First-principles data

compound & symmetry & system & theory & remark & result \\
\hline
Ta4NbW3Ir2 & Amm2 & - & rMS-RPBEl & - & density of states within about 0.4 eV of the Fermi level 0.675 states/eV per atom \\
BaFeRhP2 & I-4m2 & - & vdW-DF-cx & - & density of states within about 0.4 eV of the Fermi level 0.530 states/eV per atom \\
Mg2TiRh4In & P4/mmm & - & optB88-vdW & - & density of states within about 0.4 eV of the Fermi level 0.284 states/eV per atom \\
famatinite-type Cu$_{3}$SbSe$_{4}$ & - & Sc incorporated on the Sb sublattice (ScSb), 1 in 4 & HSE12s & - & density of states within about 0.4 eV of the Fermi level 0.330 states/eV per atom \\
Fe$_{2}$RuAl$_{3}$ & P4/mmm & - & r²SCAN & doubtful: it relaxed to a cell whose proportions differ from the given one's by over 8% & density of states within about 0.4 eV of the Fermi level 0.614 states/eV per atom; spin polarisation near the Fermi level -53.51 %; highest zone-centre vibration of the computed cell 387.1 cm⁻¹; largest spin moment on one atom 2.186 μB \\
TiTa$_{3}$Zr$_{2}$N$_{6}$ & R32 & - & BEEF-vdW & - & density of states within about 0.4 eV of the Fermi level 0.407 states/eV per atom \\
ZrMo$_{2}$SnSe$_{8}$ & P2/m & at 2 GPa & r2SCAN+rVV10 & - & density of states within about 0.4 eV of the Fermi level 0.379 states/eV per atom \\
Ta$_{3}$IrRu$_{3}$Al & I4mm & - & PBEsol & - & density of states within about 0.4 eV of the Fermi level 0.594 states/eV per atom \\
PtNb$_{2}$S$_{6}$ & P1 & - & optB88-vdW & - & density of states within about 0.4 eV of the Fermi level 0.397 states/eV per atom \\
Ta$_{2}$Ir$_{2}$Au & P4/mbm & Ti incorporated on the Ta sublattice (TiTa), 12.5% Ti & r2SCAN+SOC & - & density of states within about 0.4 eV of the Fermi level 0.538 states/eV per atom \\
Pd$_{3}$In$_{2}$Sb & Cmcm & - & r²SCAN & - & density of states within about 0.4 eV of the Fermi level 0.418 states/eV per atom \\
SrCaMn8As4 & P2/m & - & r2SCAN+rVV10 & doubtful: the cells may be in different spin or electronic states, so their differences needn't come from the stated change & density of states within about 0.4 eV of the Fermi level 0.577 states/eV per atom; spin polarisation near the Fermi level -23.80 %; largest spin moment on one atom 3.774 μB \\
LaRh$_{6}$Sn$_{4}$ & P-6m2 & In incorporated on the Sn sublattice (InSn) (6-fold site), 12.5% In & PBEsol & - & density of states within about 0.4 eV of the Fermi level 0.518 states/eV per atom \\
SrAg$_{2}$Pd & Cmcm & - & r²SCAN & - & density of states within about 0.4 eV of the Fermi level 0.326 states/eV per atom \\
Zr$_{3}$AlN & Cmcm & Ta incorporated on the Zr sublattice (TaZr) (14-fold site), 1 in 18 & r2SCAN+SOC & - & density of states within about 0.4 eV of the Fermi level 0.545 states/eV per atom \\
La$_{2}$AuZn$_{4}$Al$_{3}$ & P-4m2 & neutral Al vacancy (VAl) (5-fold site), 30-atom cell & PBEsol & - & density of states within about 0.4 eV of the Fermi level 0.558 states/eV per atom \\
Sc$_{3}$AsSe$_{2}$ & C2/m & - & AM05 & - & density of states within about 0.4 eV of the Fermi level 0.502 states/eV per atom \\
MgY$_{3}$Ni$_{8}$ & Cm & neutral Y vacancy (VY) (next to 3 Mg, 12 Ni and 1 Y), 36-atom cell & PBEsol & doubtful: it relaxed to a cell whose proportions differ from the given one's by over 8% & density of states within about 0.4 eV of the Fermi level 0.884 states/eV per atom \\
Sr$_{4}$Zn$_{3}$Ge & Pmm2 & neutral native Zn interstitial (Zn$_{i}$), 32-atom cell & r²SCAN & - & density of states within about 0.4 eV of the Fermi level 0.652 states/eV per atom \\
Ni$_{2}$CuAuSn$_{8}$ & P4/mmm & 1 + 1 superlattice & LDA & - & density of states within about 0.4 eV of the Fermi level 0.437 states/eV per atom \\
ordered Hf$_{2}$Se$_{0.5}$S$_{0.5}$ & P-6m2 & - & HSE06 & - & density of states within about 0.4 eV of the Fermi level 0.366 states/eV per atom \\
Hf$_{4}$Zr$_{4}$Mo$_{3}$WIr$_{4}$ & P-43m & - & r²SCAN & - & density of states within about 0.4 eV of the Fermi level 0.765 states/eV per atom; energy of mixing from HfZrMoIr and HfZrWIr in the F-43m structure 0.211 meV/atom \\
Nb$_{3}$MoCo$_{8}$ & Cm & - & PBEsol & - & density of states within about 0.4 eV of the Fermi level 1.507 states/eV per atom \\
BaYB12 & P4/mmm & O substituting for B (site 1 of 3), 1 in 24 & r²SCAN & - & density of states within about 0.4 eV of the Fermi level 0.070 states/eV per atom \\